Calculated properties

At the r2SCAN+rVV10 level, C16H14NPS2 in Pc shows a volume of 10.8 Å³/atom.

At the r²SCAN level, ZrCoNi$_2$Al$_4$ in P4/mmm shows a density of states within about 0.2 eV of the Fermi level of 0.480 states/eV per atom.

According to r²SCAN, YbRhB$_4$ in Pbam has a unscreened plasma energy of free electrons of 2.02 eV, a least unscreened plasma energy over polarisations of 1.81 eV, a lowest plasmon of 19.62 eV, a sunlight absorbed by an opaque piece of 52 %, a daylight through a 10 nm film of 28 % and a width of hyperbolic range of 0.00 eV.

According to r2SCAN+rVV10, P-43m Cu3TaS4(110) on Fd-3m Ge(110) has a shortest distance across of 2.35 Å.

At the r²SCAN level, Gd$_2$Ge$_2$O$_7$ in P1 shows a hole mass (at 18° from the normal to the bc plane) of 11 m_e and a hole mass (at 17° from b) of 42 m_e.

At the HSE06 level, Ge replacing Si adjacent to a C-on-Si antisite defect (Ge$_\text{Si}$–C$_\text{Si}$) in 4H-SiC in P6$_3$mc shows a binding energy (positive if they attract) (Fermi level at the valence band's top) of 0.09 eV, a binding energy (positive if they attract) (Fermi level at mid-gap) of 0.09 eV, a binding energy (positive if they attract) (Fermi level at the conduction band's bottom) of 0.09 eV and a binding energy (positive if they attract) (between neutral defects) of 0.09 eV.

At the r²SCAN level, Sc$_3$ZrPt$_4$ in I4/mmm shows an interband ε2 (3 eV) of 3.0 and an interband ε2 (5 eV) of 18.

At the r²SCAN level, HfRhCuSn in F-43m shows a plasma frequency of 1.57 eV, a rms Fermi velocity of 2.49 ×10⁵ m/s and a resistivity times mean free path of 51.4 ×10⁻¹⁶ Ω m².

According to r2SCAN+rVV10, PdAuBi4 in I4/mcm has a states at Fermi level with spin-orbit coupling of 0.40 per eV per atom.

According to r²SCAN, BaYNi$_2$P$_2$ in P-3m1 has an elastic constant (C11) of 181 GPa, an elastic constant (C12) of 71.9 GPa, an elastic constant (C13) of 60.3 GPa, an elastic constant (C33) of 147 GPa, an elastic constant (C44) of 44.5 GPa and an elastic constant (C14) of 3.5 GPa.

At the r²SCAN level, Sr$_3$Ca$_2$Pd$_2$ in C2/m shows a field gradient Vzz (Ca) of 1.59 ×10²¹ V/m², a field gradient's asymmetry (Ca) of 0.19, a quadrupole coupling size (Ca) of 1.57 MHz, a highest NQR line (Ca) of 0.335 MHz, a field gradient Vzz (Pd) of -3.19 ×10²¹ V/m² and a field gradient's asymmetry (Pd) of 0.74.

At the r²SCAN level, CuP2O6 in C2/c (at 300 K) shows a lattice thermal conductivity in 100 nm grains of 1.4 W/(m K) and an isochoric heat capacity of 2.20 MJ/(m³ K).